First-principles data

Within r2SCAN+rVV10, Tl<sub>3</sub>AtCl<sub>2</sub> (C2/c) is found to have a ΔE<sub>hull</sub> of 59 meV atom⁻¹, a theoretical density of 6.85 g/cm³ and a formation energy per atom including spin-orbit coupling of -0.843 eV/atom.
Within r2SCAN+U, K₂UCl₆ (P1̄) is found to have a ΔE<sub>hull</sub> of 9 meV atom⁻¹ and a theoretical density of 3.01 g/cm³.